Calculated properties

Calculations on K2PuBr2Cl4 (C2/m) with r2SCAN+rVV10 yield an electron density of states mass of 11 m_e, an effective density of conduction states at 300 K of 8.7e+20 per cm³, a distance to the next conduction band of its spin of 0.24 eV, a distance to the conduction bottom of the other spin of 1.07 eV, a hole mass of 4.6 m_e and a hole density of states mass of 4.0 m_e.

Calculations on Ca2CrN3 (P-1) with r2SCAN meta-GGA yield a mean on site force constant (Ca) of 112 N/m, a mean on site force constant (Cr) of 667 N/m and a mean on site force constant (N) of 238 N/m.

Calculations on FrNbSe₄Tl₂ (I-42m) with r2SCAN meta-GGA yield a density of 6.072 g/cm³, a mean distance to the nearest neighbour of 2.778 Å, a lattice constant a of 7.996 Å, a lattice constant c of 8.903 Å and a mean distance from Se to its nearest neighbour of 2.410 Å.

With r2SCAN meta-GGA, we obtain for V4SbSe8 (I-4m2) a volume of 23.0 Å³/atom.

With r2SCAN+rVV10, we obtain for As₆Ba₉O₂₅ (P1) a net moment of 0.00 μB/atom.

With r2SCAN+rVV10, we obtain for BBiPbS₄ (P2₁) an energy above hull of 8 meV/atom, a cohesive energy of 4.02 eV/atom, a density of 5.65 g/cm³ and a formation energy with spin-orbit coupling of -0.478 eV/atom.

Calculations on a neutral Nb vacancy in NbN (Fm-3m) (Nb-rich) with r2SCAN meta-GGA yield a unrelaxed formation energy of 0.50 eV and a change of net moment of 0.0 μB.

Calculations on BaAuCuGe2 (I-4m2) with PET-OMat-S (machine-learned potential) (remark: without LO-TO splitting) yield a top optical phonon of 173 cm-1.